| crystal | space group | method | remark | result |
|---|---|---|---|---|
| Heusler Ni$_2$FeSi | Fm$\bar{3}$m | DFT-PBEsol | - | cell volume V 174.5 Å³; number of formula units Z 4 |
| orthorhombic B1 Nd1 Ni4 | Imma | DFT-r2SCAN | - | cell volume V 906.5 Å³; number of formula units Z 12 |
| tetragonal As1 S1 Sc1 | P4/nmm | DFT-PBEsol | - | cell volume V (6 atoms) 105.3 Å³ |
| Ti2O(PO4)2 | I4/mmm | DFT-r2SCAN | - | cell volume V 476.6 Å³; number of atoms in the cell 26; volume per atom 18.33 Å³ |
| Ti5Si3 | I4/mcm | DFT-PBEsol | - | cell volume V (Z = 4) 474.6 Å³ |
| rhombohedral La2 Mg1 Mn1 O6 | R$\bar{3}$ | r²SCAN+rVV10 | - | cell volume V (hexagonal axes) 345.8 Å³; number of formula units Z 3; volume per atom 11.53 Å³ |
| cubic H3 Ni1 Y1 | Pm$\bar{3}$m | DFT-r2SCAN | - | cell volume V (Z = 1) 43.15 Å³ |
| rhombohedral Ge1 O3 Si1 | R$\bar{3}$ | DFT-r2SCAN | doubtful | cell volume V (hexagonal axes, Z = 6) 378.3 Å³ |
| triclinic C$_{24}$H$_{12}$Cl$_4$N$_4$O$_2$S$_8$ | P$\bar{1}$ | HSE06+D3(BJ) | - | cell volume V (Z = 1) 682.7 Å³; volume per atom 12.64 Å³ |
| hexagonal Laves phase YOs$_2$ | - | PBE0 | - | cell volume V 212.4 Å³; number of atoms in the cell 12 |
| orthorhombic Fe1 Ni3 Pd3 Pt1 | Pmm2 | EAM (force field) | - | cell volume V (8 atoms) 103.8 Å³ |
| trigonal Be1 Cd2 Se3 | P3m1 | DFT-PBEsol | - | cell volume V (Z = 2) 290.3 Å³ |
| rhombohedral Mg1 S1 Sn1 Te1 | R3m | rev-vdW-DF2 | - | cell volume V (hexagonal axes, 12 atoms) 306.1 Å³ |
| orthorhombic Al1 N2 Sc1 | Pmmn | SevenNet-l3i5 (machine-learned potential) | - | cell volume V (8 atoms) 80.29 Å³ |
| monoclinic Br1 Cl1 I1 Y1 | C2 | DFT (LDA) | - | cell volume V (16 atoms) 548.7 Å³ |
| BaThAs2 | R-3m | DFT-HSE06 | - | cell volume V (hexagonal axes) 380.9 Å³; number of atoms in the cell 12 |
| tetragonal Ba1 Mn1 Sb2 | I4/mmm | DFT-PBE | - | cell volume V (Z = 4) 491.7 Å³ |
| tetragonal Co1 Fe1 Si2 | P4/mmm | DFT-r2SCAN | - | cell volume V (Z = 1) 41.28 Å³ |
| MgZnSe2 | P63mc | PET-MAD-S 1.6 (machine-learned potential) | - | cell volume V 196.2 Å³; number of formula units Z 2 |
| rhombohedral C1 Ge1 Si2 | R3m | DFT-PBE | - | cell volume V (hexagonal axes) 371.5 Å³; number of formula units Z 6; volume per atom 15.48 Å³ |
| tetragonal Cu1 Fe1 Pd2 | P4/mmm | EAM (force field) | - | cell volume V (Z = 1) 53.62 Å³ |
| monoclinic H2 Te1 Ti1 | Cm | PET-MAD-S 1.6 (machine-learned potential) | - | cell volume V (8 atoms) 98.30 Å³; volume per atom 12.29 Å³ |
| Nb4MnFe3 | Im-3m | SevenNet-l3i5 (machine-learned potential) | - | cell volume V 227.5 Å³; number of atoms in the cell 16; volume per atom 14.22 Å³ |
| orthorhombic Co4 Nb1 Ta4 W2 Zr1 | Amm2 | DFT-PBEsol | - | cell volume V 359.6 Å³; number of formula units Z 2; volume per atom 14.98 Å³ |
| monoclinic Bi4 Cd1 O12 Zn1 | Pm | DFT-PBE | - | cell volume V 260.8 Å³; number of atoms in the cell 18; volume per atom 14.49 Å³ |
| trigonal C2 Hf1 Ta1 | P$\bar{3}$m1 | DFT-r2SCAN | - | cell volume V 49.61 Å³; number of atoms in the cell 4 |
| ScNi2Be3 | P6/mmm | DFT-r2SCAN | - | cell volume V 66.72 Å³; number of atoms in the cell 6 |
| Pb7Si | P-4m2 | TM | - | cell volume V (8 atoms) 305.4 Å³; volume per atom 38.17 Å³ |
| Rb2TlKH4 | Cmmm | BEEF-vdW | - | cell volume V (Z = 2) 410.5 Å³; volume per atom 25.66 Å³ |
| BaGeIrO6 | P312 | DFT-r2SCAN | - | cell volume V 131.3 Å³; number of formula units Z 1; volume per atom 14.59 Å³ |
| orthorhombic Ag1 Cd1 Sr2 | Amm2 | DFT-PBEsol | - | cell volume V 257.5 Å³; number of formula units Z 2 |
| AgPbZrVO6 | R3m | DFT-r2SCAN | - | cell volume V (hexagonal axes, 30 atoms) 383.1 Å³ |